Be3ZnO4 (Amm2) by MACE-MPA-0+D3(BJ) (machine-learned potential) → conventional cell volume 135.1 Å³, number of atoms in the cell 16
tetragonal Ta7NbS2 (P4/nmm, no. 129) by r2SCAN+rVV10 → conventional cell volume 347.4 Å³, number of atoms in the cell 20, volume per atom 17.37 Å³